DFT results

* Al2 Cu2 O5 [Pna2_1]: r2SCAN meta-GGA magnetic moment 0.00 μB per formula unit